Calculated properties

- Ba₃CdTa₂O₉ in P3̄m1: HSE06 computed band gap 5.12 eV
- Ti4Al in I4/m: optB88-vdW computed band gap 0.00 eV
- Ba₂CaS₃ in Immm: HSE06 computed band gap 3.11 eV
- Ta₆CN₅ in P3̄1m: HSE06 computed band gap 0.00 eV
- 2-MnP4 in P-1: OFR2 computed band gap 0.53 eV [experimental value: MnP4 (monoclinic 8-layer (8L), C2/c): band gap 0.28 eV (single crystal, thermal gap, twice the resistivity activation energy, resistivity vs temperature)]
- Cs₂KUBr₆ in Fm3̄m: r2SCAN+U computed band gap 2.30 eV
- Y₃IrIn₅ in P6̄2m: r2SCAN computed band gap 0.00 eV
- Sc₂SiSe₅ in Fddd: r2SCAN+rVV10 computed band gap 1.34 eV